Compound	Symmetry	Functional	Colour CIELAB (L*)	Colour CIELAB (a*)	Colour CIELAB (b*)	Colour CIELAB (C*)
tetragonal LuRh$_4$B$_4$ (lutetium rhodium boride)	P4$_2$/nmc	r2SCAN	77	3	-1	3
hexagonal La-Rh-Ag-In compound La$_3$Rh$_2$AgIn$_3$	P-62m	r2SCAN	78	1	2	2
rhombohedral Ca-Ir-Zn compound Ca$_2$IrZn	R3m	r²SCAN+rVV10	76	0.00	-3	3
tetragonal Pt$_4$B (platinum boride)	P4/nmm	r2SCAN	83	2	5	5
HfZr	C2/m	r2SCAN	83	-3	2	3
hexagonal La$_2$RhSi$_3$ (lanthanum rhodium silicide)	P6/mmm	r2SCAN	75	0.00	4	4
rhombohedral Ni-Cu-Au-Zn compound Ni$_2$CuAuZn$_4$	R-3m	r2SCAN	73	10	-5	11
tetragonal Ni-Au compound NiAu$_2$	I4/mmm	r2SCAN	84	1	6	7
tetragonal Ca-Pd-Al compound CaPd$_8$Al$_4$	I4/mmm	r2SCAN	79	4	2	4
orthorhombic Ti-Mn-Co compound Ti$_4$Mn$_3$Co	Pmmm	r2SCAN	75	2	1	2
VMoCo6	P-6m2	r2SCAN	87	0.00	0.00	0.00
tetragonal Y-Au-Zn compound Y$_3$AuZn$_2$	P4/mmm	r2SCAN	75	-1	4	4
rhombohedral Ca-Pd-Au compound Ca$_3$Pd$_2$Au$_7$	R-3m	r2SCAN	79	2	0.00	2
orthorhombic AgNTe$_2$	Cmmm	r²SCAN+rVV10	80	-9	14	17
NbB3	C2/c	r2SCAN	79	0.00	7	7
In4Sn	C2/m	r2SCAN	95	0.00	0.00	1
orthorhombic Au-In-Bi compound Au$_2$InBi	Pmmn	r2SCAN	90	-1	4	5
Mg2Pd5Ag	Pbam	r2SCAN	79	2	-2	3
TiV4Fe5	P4/mmm	r2SCAN	74	2	-4	5
rhombohedral Pu$_2$BrCl$_4$	R-3m	r²SCAN+U	42	-2	-6	6
monoclinic Sc-Pt-Ga compound Sc$_8$PtGa$_2$	C2/m	r2SCAN	77	2	7	7
Ru6Al5As	Immm	r2SCAN	63	-4	-11	12
tetragonal Ca-Rh-Ir-Ga compound Ca$_2$Rh$_3$IrGa$_4$	P-4m2	r2SCAN	82	1	4	4
tetragonal Ru-Rh-In compound RuRh$_3$In$_4$	P4/mmm	r2SCAN	75	1	1	1
orthorhombic Y-Au-Ga compound Y$_2$Au$_4$Ga$_5$	Fmmm	r2SCAN	84	1	3	3
HfPd8In2	C2/m	r2SCAN	79	2	0.00	2
Pd5Cu2Ag	I4/mmm	r2SCAN	84	1	3	3
Heusler ScCo$_2$Ga	-	r2SCAN	76	-3	3	4
Y2Pd3Ag2	C2/m	r2SCAN	76	1	8	8
tetragonal Ti-Fe-Ni compound Ti$_5$Fe$_4$Ni	P4/mmm	r2SCAN	77	2	1	2
YPdPtSn	F-43m	r2SCAN	81	0.00	39	39
monoclinic CaLaY$_2$Te$_4$ (calcium lanthanum yttrium telluride)	P2/m	r²SCAN+rVV10	42	19	-7	21